crystal & space group & system & functional & remark & result & experiment \\
\hline
mercury gallium sulfide HgGaS$_2$ & No. 140 & - & r2SCAN & without LO-TO splitting & highest optical phonon frequency at Γ 352 cm-1 & - \\
Rb3Ag2CrBr9 & P-3m1 & - & HSE06 & - & maximum magnitude of the atomic-sphere moment μ(Cr) 3.01 μB; maximum magnitude of the atomic-sphere moment μ(Br) 0.15 μB; maximum magnitude of the atomic-sphere moment μ(Ag) 0.13 μB & - \\
ordered Mg$_{0.75}$Hg$_{0.25}$Te & No. 215 & at 2 GPa & PBEsol+D3 & - & minimum optical phonon frequency ω$_{min}$ at the Γ point (imaginary modes negative) 17.49 cm-1 & - \\
strontium gold germanide SrAu$_4$Ge$_2$ & No. 12 & - & r2SCAN & - & C$_{46}$ 0.3 GPa & - \\
TlRb$_2$TeSe & No. 11 & - & r²SCAN+rVV10 & - & interband ε$_2$ at 0.5 eV 1.1; interband ε$_2$ at 0.75 eV 0.41; interband ε$_2$ at 1 eV 0.00; interband ε$_2$ at 1.25 eV 0.23; interband ε$_2$ at 1.5 eV 0.71; interband ε$_2$ at 2 eV 1.5 & - \\
LuDyO$_2$S & No. 156 & temperature: 300 & r2SCAN & - & maximum directional lattice thermal conductivity at 300 K from the Boltzmann transport equation with r2SCAN 16.49 W/m-K; r2SCAN-BTE orientationally averaged lattice thermal conductivity at 300 K in the isotopically pure limit 14.77 W/m-K; Γ$_{4ph}$/Γ$_{total}$ of heat-carrying phonons at 300 K (r2SCAN, BTE) 5.0 %; phonon mean free path at 50% cumulative lattice thermal conductivity at 300 K (BTE, r2SCAN) 60.2 nm; lattice contribution to the thermal conductivity along a at 300 K (Boltzmann transport, r2SCAN functional) 16.49 W/m-K; lattice thermal conductivity along the b axis at 300 K (BTE, r2SCAN) 16.49 W/m-K & - \\
Se$_2$S & No. 5 & V$_{\mathrm{S}}$ center, at the chemical potential limit most favorable to the defect & r²SCAN+rVV10 with HSE06 band edges & From another starting structure this defect rearranged the whole cell, so a lower form exists, its energies are upper limits, and its levels may be wrong & defect formation enthalpy with the Fermi energy at midgap 1.01 eV & - \\
ordered AgAlTe$_{0.5}$S$_{1.5}$ & No. 5 & Ni$_{\mathrm{Al}}$ center & DD-RSH-CAM & - & ε(+/0) − E$_v$ 0.22 eV; donor ionization energy (+/0) 2.89 eV; acceptor ionization energy (0/-) 0.47 eV; E$_c$ − ε(0/-) 2.63 eV & - \\
NiSrTeO$_6$ & No. 149 & - & r²SCAN+U & - & E$_f$ -1.66 eV/atom & - \\
VTe3 & Cmcm & - & r²SCAN+rVV10 & - & E$_f$ -0.25 eV/atom & - \\
Zn4GaAl4 & I4/mmm & - & r2SCAN & - & C$_{11}$ 111 GPa; C$_{12}$ 79.2 GPa; C$_{13}$ 65.7 GPa; C$_{33}$ 123 GPa; C$_{44}$ 14.8 GPa; C$_{66}$ 31.8 GPa & - \\
CrGeRuO6 & P42nm & - & r²SCAN+U & - & avg. Bader vol. (Cr) 7.4 Å3; avg. Bader vol. (Ge) 6.0 Å3; avg. Bader vol. (Ru) 9.9 Å3; avg. Bader vol. (O) 11.1 Å3 & - \\
alpha-copper(II) orthovanadate & - & - & HSE06, on the structure from r²SCAN+U, of the electrons alone, at long wavelengths & - & index of refraction (n) 2.090; n$_{max}$ − n$_{min}$ 0.232 & - \\
barium copper fluoride Ba$_2$CuF$_6$ & No. 64 & - & r2SCAN & - & average electron effective mass 13.00 m0 & - \\
Y3NiAl3Ge2 & P-62m & - & r2SCAN & - & computed bandgap 0.00 eV & - \\
cesium manganese zirconium chloride Cs$_3$MnZr$_7$Cl$_{20}$ & No. 167 & - & r²SCAN+rVV10 & - & magnetic moment 0.00 Bohr magnetons per atom & - \\
Y-Au-Al compound YAu$_2$Al & No. 194 & - & r2SCAN & metallic, and in good metals electrons carry most of the heat & Pugh ratio (K/G) 2.35; speed of longitudinal sound waves 4.10 km/s; shear wave velocity 2.13 km/s; Debye-averaged speed of sound 2.39 km/s; Debye temperature T$_D$ 262 K; κ$_L$,min 0.63 W/m-K & - \\
PuCs$_2$Br$_5$Cl & No. 107 & - & r²SCAN+rVV10 shifted to the HSE06 gap & - & computed blueshift of the absorption onset from the bandgap 0.12 eV; direct absorption edge (α = 10 μm⁻¹) 3.42 eV; direct contribution to the absorption coefficient at 589 nm 0.00 per μm; maximum theoretical PV efficiency for a 0.5-micrometer-thick absorber (direct absorption only) 11.1 % & - \\
P$_4$ON$_6$ & No. 58 & H$_{\mathrm{i}}$ center, at the chemical potential limit most favorable to the defect & r²SCAN with HSE06 band edges & - & defect formation enthalpy with the Fermi energy at midgap 1.47 eV & - \\
TbNi₄Cd & F-43m & - & r2SCAN & - & net non-4f magnetic moment 0.64 μB per formula unit; magnetization excluding 4f moments 0.088 T; percent spin polarization at the Fermi level excluding 4f moments -32 & - \\
SnZnCu$_2$SeS$_3$ & No. 1 & - & r2SCAN & - & 1D u$_{rms}$(Cu) at 0 K 0.053 Å; 1D u$_{rms}$(Zn) at 0 K 0.048 Å; 1D u$_{rms}$(Sn) at 0 K 0.038 Å; 1D u$_{rms}$(Se) at 0 K 0.042 Å; 1D u$_{rms}$(S) at 0 K 0.050 Å & - \\
Co$_2$La$_2$Ge$_2$N & No. 12 & - & r2SCAN & - & N(E$_F$) 0.42 per eV per atom & - \\
manganese hexafluorotitanate (MnTiF$_6$) & No. 148 & - & r²SCAN+U & - & modulus of rigidity (G) 21.3 GPa; Young's modulus (Y) 41.9 GPa; Poisson's ratio (μ) -0.02; mass density 3.21 g cm⁻³; B 9.6 GPa; universal anisotropic index 5.0 & MnTiF6 (VF3 type, R-3c): density = 3.09 g/cm³ (powder, X-ray density) \\
In$_2$Cu$_2$SiS$_6$ & No. 9 & absolute temperature 300 K & r2SCAN & - & upper cut-off frequency enclosing 50% of the integrated spectral thermal conductivity κ(ω) for 100 nm grains 32 cm-1; upper cut-off frequency enclosing 90% of the integrated spectral thermal conductivity κ(ω) for 100 nm grains 72 cm-1 & - \\